Task: estimate the r²SCAN+rVV10 result for Ba2NiSb2 (C2/m).
Answer: colour CIELAB (L*) 66, colour CIELAB (a*) 3, colour CIELAB (b*) 5 and colour CIELAB (C*) 6